HSEsol gives La4Ru4AlGa (space group C2) a unit-cell volume of 427.2 Å³ and a number of formula units Z of 2.
PET-OMat-S (machine-learned potential) predicts that 19H-silicon carbide has a cell volume of 398.5 Å³, a number of atoms in the cell of 38 and a volume per atom of 10.49 Å³.
DFT-r2SCAN gives RbLi(NO3)2 (space group I-42d) a volume of the conventional unit cell of 598.8 Å³ and a number of formula units Z of 4.
DFT-r2SCAN gives tin dioxide (space group C2/m) a volume of the conventional unit cell (Z = 6) of 252.1 Å³.
r²SCAN+D3(BJ)-ATM gives CaHgO2 (space group P6_3/mmc) a volume of the conventional unit cell (8 atoms) of 136.4 Å³.
PET-MAD-S 1.6 (machine-learned potential) predicts that TaVN2 (space group P3m1) has a unit cell volume of 92.97 Å³, a number of atoms in the cell of 8 and a volume per atom of 11.62 Å³.
PBE0-1/3 gives IrAsTe (space group Pmn2_1) a cell volume of 120.5 Å³ and a number of formula units Z of 2.
DFT-PBE gives Cs2RbCl3 (space group P-3m1) a unit-cell volume (6 atoms) of 215.6 Å³.
rev-vdW-DF2 gives Mo3VSe3Te5 (space group P3m1) a volume of the unit cell (Z = 1) of 281.0 Å³ and a volume per atom of 23.42 Å³.
DFT-r2SCAN gives Ti2HgO2 (space group P4mm) (remark: doubtful: it relaxed to a cell whose proportions differ from the given one's by over 8%) a unit cell volume of 81.12 Å³ and a number of atoms in the cell of 5.
AM05 gives MgNi2Al (space group P4/mmm) a cell volume V (4 atoms) of 50.90 Å³.
DFT-PBE predicts that Rb5CuSe3 (space group P-62m) has a conventional cell volume (Z = 1) of 372.6 Å³ and a volume per atom of 41.40 Å³.
DFT-r2SCAN gives BiTi2TaO8 (space group C2/m) a unit cell volume (24 atoms) of 307.2 Å³.
DFT-HSE06 predicts that SrCoSb (space group P6_3/mmc) (remark: doubtful: the run may have ended in a false, metastable or unconverged electronic or spin state) has a volume of the conventional unit cell of 148.2 Å³ and a number of atoms in the cell of 6.
DFT-r2SCAN gives Y2O3 (space group Pbcn) a unit cell volume (20 atoms) of 282.0 Å³ and a volume per atom of 14.10 Å³.
DFT-r2SCAN gives MgAl2O4 spinel (space group Fd-3m) a cell volume (56 atoms) of 528.1 Å³.